Computed values

crystal; space group; system; theory; remark; result; measured
rhombohedral ordered KO3Br0.5Cl0.5; R3m; -; LDA; -; volume 15.0 Å³ per atom; -
orthorhombic MgSc2S4; Imma; -; HSE06; -; formation energy -1.96 eV per atom; -
trigonal AlZr4N5; P3m1; -; r2SCAN; -; net magnetic moment 0.00 μB per atom; -
tetragonal Cu3VO4; I-42m; temperature: 900, doping: 19; r2SCAN; -; "conductivity mass with 10¹⁹ electrons per cm³ at 900 K 0.70 mₑ; complexity factor with 10¹⁹ electrons per cm³ at 900 K 0.9; peak power factor with electrons at 900 K for 10 fs along the best axis 18.4 μW/(cm K²); conductivity mass with 10¹⁹ holes per cm³ at 900 K 5.84 mₑ; complexity factor with 10¹⁹ holes per cm³ at 900 K 0.90; peak power factor with holes at 900 K for 10 fs along the best axis 30.5 μW/(cm K²)"; -
tetragonal Ti2NbCN2; I4/mmm; lattice fixed to that of Ti2HfCN2; PBEsol; -; "resistivity from phonons at 300 K (in the basal plane) 20.36 μΩ cm; resistivity from phonons at 300 K (along c) 35.25 μΩ cm; electron-phonon coupling constant λ 0.704; electrons' mean free path at 300 K 3.780 nm"; -
β-Sn; I41/amd; biaxially strained by +1.6% in the (001) plane; r2SCAN; -; lowest optical phonon at the zone centre (negative if imaginary) 44.85 cm⁻¹; -
ScPaF8; P-42c; -; r2SCAN; -; net magnetic moment 0.00 μB per atom; -
huntite-type ErFe3(BO3)4; R32; -; r2SCAN+U; -; "density 4.78 g/cm³; energy above competing phases 23 meV/atom"; -
cubic ordered Cs0.5K0.5GeI3; Fm-3m; spin-unpolarized; r2SCAN; -; "density 4.32 g/cm³; cohesive energy 2.54 eV/atom"; -
hexagonal close-packed Lu; -; -; PET-OMat-S (machine-learned potential); without LO-TO splitting; highest zone-center phonon frequency 114 cm⁻¹; -
tetragonal ordered HfSi0.5Ge0.5S; P-4m2; -; PBEsol; -; bulk modulus 144 GPa; -
tetragonal TiMn2GaN; P4/mmm; -; r2SCAN; -; net magnetic moment 0.00 μB per atom; -
GaAl2N3; P3m1; -; PBEsol; -; "lowest optical phonon at the zone centre (negative if imaginary) 144.6 cm⁻¹; mean lattice thermal conductivity at 300 K 130.7 W/(m K); lattice thermal conductivity across the c axis at 300 K 156.9 W/(m K); lattice thermal conductivity along the c axis at 300 K 78.23 W/(m K); mean lattice thermal conductivity at 300 K with a single isotope of each element 137.8 W/(m K)"; -
trigonal W2Nb; P-3m1; lattice fixed to that of W2Mo; PBEsol; -; resistivity at 300 K 3.2 μΩ cm; -
orthorhombic LiSrF3; Pnma; -; HSE06; -; calculated band gap 10.08 eV; -
cubic OsSi; P213; lattice fixed to that of CoSi; PET-OMAD-S (machine-learned potential); -; lowest optical phonon at the zone centre (negative if imaginary) 174.1 cm⁻¹; -
LuTl3; Pm-3m; -; PBEsol; without LO-TO splitting; highest zone-center phonon frequency 105 cm⁻¹; -
rhombohedral ordered Cd0.5Zn0.5Te; R3m; -; PET-OMAD-S (machine-learned potential); -; volume 31.1 Å³ per atom; -
orthorhombic MoAg; Pmma; -; PBEsol; -; "density 10.72 g/cm³; mean distance to the nearest neighbour 2.662 Å; lattice constant a 4.586 Å; lattice constant b 2.662 Å; lattice constant c 5.173 Å; mean distance from the Ag site to its 12 nearest neighbours 2.833 Å"; -
hexagonal ordered Cs0.5Rb0.5Au; P63/mmc; -; PBE; -; volume 47.2 Å³ per atom; -
fcc Al; -; at a pressure of 20 GPa; PBEsol; -; resistivity at 300 K 1.2 μΩ cm; Al (fcc, Fm-3m) at ambient pressure: resistivity 2.6 μΩ cm (273 K)
tetragonal CaOs2Si2; I4/mmm; -; PBEsol; -; resistivity at 300 K of a square wire 8 nm wide 27.8 μΩ cm; -
tetragonal Sr4Sb2O; I4mm; -; r2SCANh; -; "calculated least direct gap 1.90 eV; density 4.73 g/cm³"; -
sinoite (Si2N2O); -; at a pressure of 4 GPa; PBEsol; -; calculated smallest direct gap 5.218 eV; -
rock-salt ZrC; -; -; r2SCAN; -; density of states within about 0.2 eV of the Fermi level 0.134 states/eV per atom; -
rhombohedral Li2Cu3Zn; R-3m; -; r2SCAN; -; formation energy -0.11 eV per atom; -
K2Li6Pd; R-3m; -; r2SCAN+rVV10; -; "exfoliation energy 20.2 meV/Å²; exfoliation energy without the dispersion term 16.7 meV/Å²"; -
monoclinic SrZn2N2; P2/m; -; r2SCAN; -; density of states within about 0.2 eV of the Fermi level 0.173 states/eV per atom; -
La4Lu; I4/m; -; r2SCAN+rVV10; -; net magnetic moment 0.00 μB per atom; -
tetragonal TiSiC2; P-4m2; biaxially strained by -3% in the (110) plane; r2SCAN; -; calculated smallest direct gap 0.470 eV; -
RbNbTeO6; P312; -; r2SCAN+rVV10; -; net magnetic moment 0.00 μB per atom; -
monoclinic DyAu2Ga; P21/c; -; PBE; -; volume 20.0 Å³ per atom; -